At the r²SCAN level, LaY2Ge4 (lanthanum yttrium germanide) (Immm) shows a nearest neighbours (Ge–Ge) of 2.52 Å, a nearest neighbours (Y–Ge) of 2.92 Å and a nearest neighbours (La–Ge) of 3.23 Å. According to r²SCAN+U, SrCuF4 (strontium copper fluoride) (I41/a) has a nearest neighbours (Cu–F) of 1.89 Å and a nearest neighbours (Sr–F) of 2.45 Å. At the r²SCAN+U level, F1 K1 Ni1 O4 S1 (Pna21) shows a nearest neighbours (S–O) of 1.47 Å, a nearest neighbours (Ni–F) of 1.98 Å and a nearest neighbours (K–F) of 2.55 Å. At the r²SCAN level, VNi9Al2 intermetallic (P4/mmm) shows a nearest neighbours (Ni–Ni) of 2.46 Å, a nearest neighbours (V–Ni) of 2.46 Å and a nearest neighbours (Ni–Al) of 2.47 Å.